DFT results

* Sr2MnRh4Sb3 in P-4m2: r2SCAN plasma frequency 2.25 eV, rms Fermi velocity 2.79 ×10⁵ m/s, resistivity times mean free path 29.9 ×10⁻¹⁶ Ω m², lowest plasma frequency 1.10 eV, highest plasma frequency 2.65 eV, resistivity times mean free path along best axis 21.8 ×10⁻¹⁶ Ω m²
* C₆Mn₂₁Si₂ in R3: r2SCAN plasma frequency 1.01 eV, rms Fermi velocity 0.87 ×10⁵ m/s, resistivity times mean free path 45.7 ×10⁻¹⁶ Ω m², lowest plasma frequency 0.99 eV, highest plasma frequency 1.06 eV, resistivity times mean free path along best axis 41.7 ×10⁻¹⁶ Ω m²
* In₃MgNa₄ in P-4m2: r2SCAN plasma frequency 3.90 eV, rms Fermi velocity 7.60 ×10⁵ m/s, resistivity times mean free path 25.9 ×10⁻¹⁶ Ω m², lowest plasma frequency 3.74 eV, highest plasma frequency 3.98 eV, resistivity times mean free path along best axis 25.3 ×10⁻¹⁶ Ω m²
* Ca₂PSn in Cmcm: r2SCAN+rVV10 plasma frequency 3.11 eV, rms Fermi velocity 6.88 ×10⁵ m/s, resistivity times mean free path 39.9 ×10⁻¹⁶ Ω m², lowest plasma frequency 0.60 eV, highest plasma frequency 4.85 eV, resistivity times mean free path along best axis 18.6 ×10⁻¹⁶ Ω m²
* AgOZr₆ in P-1: r2SCAN plasma frequency 2.46 eV, rms Fermi velocity 2.35 ×10⁵ m/s, resistivity times mean free path 20.8 ×10⁻¹⁶ Ω m², lowest plasma frequency 2.04 eV, highest plasma frequency 2.85 eV, resistivity times mean free path along best axis 15.9 ×10⁻¹⁶ Ω m²
* Cu₆Pd₁₂Ta in R-3: r2SCAN plasma frequency 3.46 eV, rms Fermi velocity 4.40 ×10⁵ m/s, resistivity times mean free path 19.8 ×10⁻¹⁶ Ω m², lowest plasma frequency 3.14 eV, highest plasma frequency 4.02 eV, resistivity times mean free path along best axis 15.2 ×10⁻¹⁶ Ω m²
* AuLa₂Mg₄Pt in Amm2: r2SCAN plasma frequency 3.22 eV, rms Fermi velocity 4.46 ×10⁵ m/s, resistivity times mean free path 22.6 ×10⁻¹⁶ Ω m², lowest plasma frequency 2.63 eV, highest plasma frequency 4.07 eV, resistivity times mean free path along best axis 14.9 ×10⁻¹⁶ Ω m²
* Rh₃SbZn₃ in R-3m: r2SCAN plasma frequency 3.59 eV, rms Fermi velocity 3.96 ×10⁵ m/s, resistivity times mean free path 17.8 ×10⁻¹⁶ Ω m², lowest plasma frequency 3.45 eV, highest plasma frequency 3.85 eV, resistivity times mean free path along best axis 17.2 ×10⁻¹⁶ Ω m²
* IrO₆PuRb in C2/m: r2SCAN+U plasma frequency 1.86 eV, rms Fermi velocity 4.30 ×10⁵ m/s, resistivity times mean free path 62.4 ×10⁻¹⁶ Ω m², lowest plasma frequency 0.92 eV, highest plasma frequency 2.77 eV, resistivity times mean free path along best axis 28.0 ×10⁻¹⁶ Ω m²
* Mn₂PuSe₄ in Cmcm: r2SCAN plasma frequency 1.69 eV, rms Fermi velocity 2.29 ×10⁵ m/s, resistivity times mean free path 42.1 ×10⁻¹⁶ Ω m², lowest plasma frequency 1.41 eV, highest plasma frequency 2.12 eV, resistivity times mean free path along best axis 28.8 ×10⁻¹⁶ Ω m²
* Ge₆Ir₄La in I-42m: r2SCAN plasma frequency 2.87 eV, rms Fermi velocity 5.52 ×10⁵ m/s, resistivity times mean free path 34.3 ×10⁻¹⁶ Ω m², lowest plasma frequency 0.58 eV, highest plasma frequency 3.48 eV, resistivity times mean free path along best axis 23.2 ×10⁻¹⁶ Ω m²
* La₄PRhTe₂ in P2/m: r2SCAN+rVV10 plasma frequency 2.08 eV, rms Fermi velocity 2.47 ×10⁵ m/s, resistivity times mean free path 30.2 ×10⁻¹⁶ Ω m², lowest plasma frequency 1.48 eV, highest plasma frequency 2.51 eV, resistivity times mean free path along best axis 21.1 ×10⁻¹⁶ Ω m²
* F₁₂Hg₃KRb₄ in Im-3m: r2SCAN plasma frequency 1.23 eV, rms Fermi velocity 1.93 ×10⁵ m/s, resistivity times mean free path 67.6 ×10⁻¹⁶ Ω m², spin polarisation of current -100 %
* Au₆Mn₂Pt in C2/m: r2SCAN plasma frequency 4.39 eV, rms Fermi velocity 6.47 ×10⁵ m/s, resistivity times mean free path 18.1 ×10⁻¹⁶ Ω m², lowest plasma frequency 4.08 eV, highest plasma frequency 4.59 eV, resistivity times mean free path along best axis 16.6 ×10⁻¹⁶ Ω m²
* Ge₇Rh₂Y₃ in Cmmm: r2SCAN plasma frequency 4.13 eV, rms Fermi velocity 5.43 ×10⁵ m/s, resistivity times mean free path 16.9 ×10⁻¹⁶ Ω m², lowest plasma frequency 2.79 eV, highest plasma frequency 4.80 eV, resistivity times mean free path along best axis 13.2 ×10⁻¹⁶ Ω m²
* Cr₂Rh₉W in R3m: r2SCAN plasma frequency 4.42 eV, rms Fermi velocity 3.42 ×10⁵ m/s, resistivity times mean free path 9.36 ×10⁻¹⁶ Ω m², lowest plasma frequency 3.33 eV, highest plasma frequency 4.87 eV, resistivity times mean free path along best axis 7.92 ×10⁻¹⁶ Ω m²